Formula & Space group & Case & Functional & Remark & Result \\
\hline
monoclinic SbAlO3 & Cm & - & DSH & - & calculated electronic band gap 4.3 eV \\
Ca3Ag2InAl6 & R-3m & - & r²SCAN & metallic, and in good metals electrons carry most of the heat & ratio of bulk modulus to shear modulus 1.62; longitudinal acoustic velocity 5.43 km s⁻¹; shear-wave speed c_s 3.16 km s⁻¹; Debye sound velocity v_D 3.51 km s⁻¹; Debye temperature T_D 380 K; minimum lattice thermal conductivity κ_min 0.86 W/m·K \\
hexagonal NiMoN2 & P63/mmc & - & r2SCAN+DMFT at 600 K with a fixed double counting & - & magnetic-ion contribution to the states at the poorer edge of the DMFT gap (0 if there is no gap or a wide band sets it) 0.00 % \\
Mn2SnS4 & Cmmm & - & r²SCAN & - & VB1–VB2 splitting in the spin channel of the VBM 0.08 eV \\
α-V2O5 (100) & - & 7.1 Å thin film & LDA & doubtful: it includes the strain energy of another functional's geometry & surface energy σ 0.6 J m-2 \\
tetragonal ordered Zr2.5Ti0.5Ru2 & P4/mmm & - & r²SCAN & - & ħω_p 3.40 eV; root-mean-square Fermi velocity 4.47 ×10⁵ m/s; ρ_0 × λ 20.5 ×10⁻¹⁶ Ω m²; smallest intraband plasma frequency 2.56 eV; largest principal plasma frequency 3.76 eV; ρλ along the most favorable axis 16.7 ×10⁻¹⁶ Ω m² \\
tetragonal ordered Mg0.5Cd0.5S & I-42d & - & r²SCAN & - & ratio of bulk modulus to shear modulus 3.16; longitudinal acoustic velocity 4.95 km s⁻¹; shear-wave speed c_s 2.34 km s⁻¹; Debye sound velocity v_D 2.63 km s⁻¹; Debye temperature T_D 272 K; minimum lattice thermal conductivity κ_min 0.64 W/m·K \\
triclinic C14H8Cl5O3PS & P-1 & - & r2SCAN+rVV10 & - & number of electrons in occupied 2p states per O atom 4.5; VBM-referenced center of mass of the occupied O 2p partial DOS -5.29 eV; number of electrons in occupied 3p states per S atom 4.5; VBM-referenced center of mass of the occupied S 3p partial DOS -1.45 eV; number of electrons in occupied 3p states per Cl atom 5.0; VBM-referenced center of mass of the occupied Cl 3p partial DOS -2.97 eV \\